First-principles data

Neutral V_La in lanthanum palladium oxide LaPd2O4 (#88) (28-atom cell) was studied in PBEsol+DMFT, where its max. long-lived d moment (PM state) equals 0.474 μB and its largest unscreened (instantaneous) d-shell local moment equals 1.258 μB.

V2PtSi2 (Immm) was studied in PBEsol+DMFT, where its max. long-lived d moment (PM state) equals 0.398 μB, its largest unscreened (instantaneous) d-shell local moment equals 1.979 μB and its ratio of the quasiparticle effective mass to the band mass equals 1.398.